{"formula": "CoC6N6H3", "sg": "P-31m, no. 162", "xc": "PET-OMat-S (machine-learned potential)", "heat of formation [eV/atom]": 0.21}
{"formula": "CePm2PN5", "sg": "I4/mcm, no. 140", "xc": "DFT-r2SCAN", "heat of formation [eV/atom]": -1.47}
{"formula": "HfZrVSe6", "sg": "R3", "xc": "rev-vdW-DF2", "heat of formation [eV/atom]": -1.09}
{"formula": "In2CO", "sg": "I-42d", "xc": "DFT-r2SCAN", "heat of formation [eV/atom]": -0.32}
{"formula": "Sr2GaTeSe5", "sg": "Cmc2_1, no. 36", "xc": "r²SCAN+rVV10", "heat of formation [eV/atom]": -1.20}
{"formula": "CuAsTe", "sg": "Pbcn, no. 60", "xc": "DFT-r2SCAN", "heat of formation [eV/atom]": -0.06}
{"formula": "In3Ga3NPSb4", "sg": "Pmm2, no. 25", "xc": "DFT-HSE06", "heat of formation [eV/atom]": -0.07}
{"formula": "CdHg3S2TeSe", "sg": "Imm2, no. 44", "case": "Imm2 order with 50% unlike pairs", "xc": "WC", "remark": "doubtful: it includes the strain energy of another functional's geometry", "heat of formation [eV/atom]": -0.33}
{"formula": "Sr3Pd2Sn4", "sg": "C2/m", "xc": "DFT-r2SCAN", "heat of formation [eV/atom]": -0.73}
{"formula": "Ti2V(PO4)3", "sg": "R-3c, no. 167", "xc": "r²SCAN+U", "heat of formation [eV/atom]": -2.77}
{"formula": "chalcopyrite AgAlTe2", "xc": "HSE06+D3", "heat of formation [eV/atom]": -0.39}
{"formula": "YGaCu2O4", "sg": "Imm2", "xc": "SevenNet-l3i5 (machine-learned potential)", "heat of formation [eV/atom]": -1.78}
{"formula": "Mo2C", "sg": "Pbcn", "measured": "formation enthalpy = -52.3 kJ/mol (orthorhombic, 298 K)", "xc": "HSE06+D3", "heat of formation [eV/atom]": -0.13}
{"formula": "RbSnAs", "sg": "R3m, no. 160", "xc": "DFT-r2SCAN", "heat of formation [eV/atom]": -0.47}
{"formula": "PdSb2", "sg": "Pnnm, no. 58", "xc": "DFT-PBEsol", "heat of formation [eV/atom]": -0.36}
{"formula": "Ba2Pt3AgSn4", "sg": "P-4m2", "xc": "DFT-HSE06", "heat of formation [eV/atom]": -0.78}